Computed values

Calculations on CaV2O4 (R3m, #160) with r2SCAN+U yield an energy above hull of 136 meV/atom and a density of 4.04 g/cm³.
Calculations on RbK2P (Fm-3m, #225) with r2SCAN+rVV10 yield an energy above hull of 4 meV/atom, a cohesive energy of 1.90 eV/atom and a density of 2.61 g/cm³.
Calculations on RuSe2 (Pnnm, #58) with r²SCAN yield an energy above hull of 13 meV/atom, a cohesive energy of 4.30 eV/atom and a density of 7.80 g/cm³. When RuSe2 (Pa-3) is measured, the cohesive energy is 4.59 eV per atom (heats of formation). When RuSe2 (pyrite, Pa-3) is measured, the density is 8.25 g/cm³.
Calculations on C4H20I8N2O4Sb2 (P21/c, #14) with r2SCAN+rVV10 yield an energy above hull of 46 meV/atom, a cohesive energy of 3.42 eV/atom, a density of 3.64 g/cm³ and a formation energy with spin-orbit coupling of -0.525 eV/atom.
With r²SCAN, we obtain for La3Mo4O16F (P-1, #2) an energy above hull of 8 meV/atom, a cohesive energy of 6.19 eV/atom and a density of 4.80 g/cm³.
Calculations on NaSmMgCl6 (P-31c) with r2SCAN+rVV10 (remark: 4f levels left out) yield an energy above hull of 37 meV/atom and a density of 2.96 g/cm³.
Calculations on Rb2CoS2 (Ibam) with r2SCAN+rVV10 yield an energy above hull of 0.0 meV/atom, a cohesive energy of 3.60 eV/atom and a density of 3.54 g/cm³.
Calculations on RbErTe4 (P4/nbm) with r2SCAN+rVV10 (remark: 4f levels left out) yield an energy above hull of 0.0 meV/atom, a density of 6.12 g/cm³ and a formation energy with spin-orbit coupling of -1.077 eV/atom.
Calculations on SrCr2(SeO3)4 (P2/m, #10) with r2SCAN+U yield an energy above hull of 0.0 meV/atom and a density of 4.35 g/cm³.
Calculations on Rb4Y3ScTe8 (R-3m, #166) with r2SCAN+rVV10 yield an energy above hull of 6 meV/atom, a cohesive energy of 4.15 eV/atom, a density of 4.82 g/cm³ and a formation energy with spin-orbit coupling of -1.600 eV/atom.
Calculations on Cs2SrCd2S4 (C2/m, #12) with r2SCAN+rVV10 yield an energy above hull of 5 meV/atom, a cohesive energy of 3.47 eV/atom and a density of 4.37 g/cm³.
With r²SCAN, we obtain for AgPd2F6 (P42/mnm, #136) an energy above hull of 42 meV/atom, a cohesive energy of 3.20 eV/atom and a density of 5.63 g/cm³.